Compound, Space group, System, Method, Result
InZnHf₂, #123, -, GGA-PBEsol, min. optical phonon freq. at Γ (imag. as negative) 80.25 cm⁻¹; ab-plane electron-phonon resistivity at 300 K 21.34 μΩ-cm; phonon-limited electrical resistivity ρ_c at 300 K 85.05 μΩ-cm; electron-phonon coupling strength λ 0.451; electron mean free path λ (300 K) 4.849 nm
Nb₂BaN₄ (010) surface, #9, "outermost layer N, subsurface Nb", r²SCAN, surface energy γ 1.53 J/m2